PbCuAsS3 in Pmn21 by r²SCAN → shear modulus 17.2 GPa, Young's modulus 43.5 GPa, Poisson ratio 0.27, density 5.28 g/cm³, hydrostatic bulk modulus 29.1 GPa, universal anisotropy index 0.92; vs experimental value: density = 5.41 g/cm³ (seligmannite, calculated from X-ray cell)
calcium magnesium sulfide (CaMgS2) in R-3m by DD-r2SCANH → excess of the least direct gap over the band gap by DD-r2SCANH 1.07 eV
gamma-Ag3SI by r²SCAN → highest mode slope 8.9 cm-1/GPa, highest mode Gruneisen parameter 1.68, least Gruneisen parameter of modes from 50 cm-1 1.43, bulk modulus 47 GPa
V2P in Pnnm, no spin by r²SCAN → bulk modulus 209 GPa
yttrium silver tin selenide (YAgSn2Se4) in P2/m by r2SCAN with spin–orbit coupling (remark: The undoped crystal's own electrons and holes change the coefficient by 10 μV/K or more up to 10¹⁸ per cm³ at 600 K and up to 10¹⁹ at 900 K, and the second set's often at heavier doping and lower temperature too. Those values hang on the gap, and on giving electrons and holes the same relaxation time. r2SCAN usually makes a gap too narrow. HSE06 gives these bands a gap of 0.90 eV) → undoped Seebeck coefficient (best conducting, 300 K) -416 μV/K, undoped Seebeck coefficient (best conducting, 600 K) -205 μV/K, undoped Seebeck coefficient (best conducting, 900 K) -139 μV/K, undoped Seebeck coefficient (second, 600 K) 495 μV/K, undoped Seebeck coefficient (second, 900 K) 352 μV/K, undoped Seebeck coefficient (third, 300 K) 588 μV/K
Bi3 O9 Sb1 Ti1 in P21 by r²SCAN → distance to the next valence band 0.00 eV
lithium manganese oxide (Li15MnO8) in Pmm2 by r²SCAN → largest atomic moment 1.68 μB, magnetisation 0.10 T
Al1 B1 O4 Sn1 in Pnma, at 300 K by r²SCAN → cubic forces at classical thermal displacements percent of harmonic 12, four phonon percent of heat carrying phonons scattering 4, tunnelling percent of conductivity 6
palladium sulfide (Pd2S3) in Pmmn, neutral S vacancy, S-rich by r2SCAN+rVV10 → formation energy 1.74 eV
Be3 S2 Se1 in Cmc21, P on the S site by r2SCAN, against HSE06's band edges → defect's acceptor level, above the valence-band top 1.22 eV, defect's deepest level, from the nearer band edge 1.22 eV, peak energy of the acceptor's emission 2.74 eV, defect's classical barrier to capture 3.97 eV
lead tin zinc sulfide (PbSn2ZnS4) in Cm, +1.5% biaxial strain in the (100) plane by PBEsol+U → calculated smallest direct gap 1.167 eV
cesium potassium lead fluoride (CsKPbF6) in P312 by r²SCAN → energy above hull 34 meV/atom, cohesive energy 3.67 eV/atom, density 3.84 g/cm³, formation energy with spin-orbit coupling -2.573 eV/atom